Computed values

MgHg$_{2}$S$_{2}$Se in P3m1 / GLLB-SC / hole conductivity effective mass (directional harmonic mean) 0.206 mₑ
Si$_{2}$TeS$_{3}$ in C2 / mBJ (remark: doubtful) / hole conductivity effective mass (directional harmonic mean) 2.477 mₑ
CsAu in Pm$\bar{3}$m, -3.6% uniaxial strain along [001], other dimensions held / PBE+D3(BJ) / hole conductivity effective mass (directional harmonic mean) 0.150 mₑ / E$_{strained}$ − E$_{unstrained}$ 3.470 meV/atom / uniaxial stress σ (positive in tension) -0.789 GPa
delafossite InCuO$_{2}$ / DFT (PBEsol) (remark: doubtful) / hole conductivity effective mass (directional harmonic mean) 3.515 mₑ
Li$_{2}$CN$_{2}$ in I4/mmm, at 3 GPa / DFT (PBEsol) / hole conductivity effective mass (directional harmonic mean) 1.058 mₑ / Voigt–Reuss–Hill shear modulus 10.62 GPa / Hill-averaged Young's modulus 30.20 GPa / elastic modulus C$_{11}$ 71.70 GPa / elastic modulus C$_{12}$ 44.77 GPa
KNaPdH$_{4}$ in I$\bar{4}$m2 / DFT (PBE) (remark: doubtful) / hole conductivity effective mass (directional harmonic mean) 3.091 mₑ
lithium niobite (LiNbO$_{2}$), at 16 GPa / r2SCAN meta-GGA / hole conductivity effective mass (directional harmonic mean) 0.583 mₑ
MgGeN$_{2}$ in R3m / r2SCAN meta-GGA (remark: doubtful) / hole conductivity effective mass (directional harmonic mean) 0.540 mₑ
Mg$_{2}$CdO$_{3}$ in C2/m / DFT-LDA (remark: doubtful) / hole conductivity effective mass (directional harmonic mean) 1.721 mₑ
S in P3221 / PBE+D3(BJ) / hole conductivity effective mass (directional harmonic mean) 0.762 mₑ
tetragonal BaO2 in I4/mmm, at 10 GPa / DFT (PBEsol) / hole conductivity effective mass (directional harmonic mean) 2.517 mₑ
AgGaSSe in Pc, P1 order with 50% unlike pairs / AM05 / hole conductivity effective mass (directional harmonic mean) 0.197 mₑ
half-Heusler TiIrSb / DFT (PBEsol) / hole conductivity effective mass (directional harmonic mean) 0.576 mₑ / Voigt–Reuss–Hill shear modulus 67.95 GPa / Hill-averaged Young's modulus 180.3 GPa / elastic modulus C$_{11}$ 254.4 GPa / elastic modulus C$_{12}$ 132.9 GPa
CdZnTe$_{2}$ in P3m1 / r2SCAN meta-GGA / hole conductivity effective mass (directional harmonic mean) 0.270 mₑ
LaBiAl$_{2}$O$_{6}$ in P4/nbm / DFT (PBEsol) / hole conductivity effective mass (directional harmonic mean) 1.006 mₑ
c-BP / WC / hole conductivity effective mass (directional harmonic mean) 0.281 mₑ
NaLi$_{5}$S$_{3}$ in Imm2 / WC / hole conductivity effective mass (directional harmonic mean) 0.777 mₑ
TlPbCl$_{2}$Br in Pmma / GLLB-SC (remark: doubtful) / hole conductivity effective mass (directional harmonic mean) 0.443 mₑ
GaB$_{2}$N$_{2}$P in P3m1, on the lattice of AlB2N2P / DFT (PBEsol) / hole conductivity effective mass (directional harmonic mean) 0.372 mₑ
ScGaAlN$_{3}$ in I4mm / SCAN / hole conductivity effective mass (directional harmonic mean) 0.357 mₑ
Ga$_{3}$BP$_{4}$ in P$\bar{4}$3m / DFT (PBE) / hole conductivity effective mass (directional harmonic mean) 0.317 mₑ
In$_{2}$S$_{3}$ in R$\bar{3}$c / rSCAN / hole conductivity effective mass (directional harmonic mean) 0.706 mₑ
Sr$_{3}$SiSe in P3m1, at 4 GPa / GLLB-SC / hole conductivity effective mass (directional harmonic mean) 0.798 mₑ
Cd$_{3}$Zn$_{3}$S$_{5}$Se in Cm / GLLB-SC / hole conductivity effective mass (directional harmonic mean) 0.423 mₑ